Simulation summary

Crystal	Space group	Case	Method	Shortest Mn–Mn distance [Å]
Hf<sub>2</sub>Ti<sub>7</sub>MnNb<sub>2</sub>N<sub>12</sub>	Cm	close pair	r²SCAN	2.908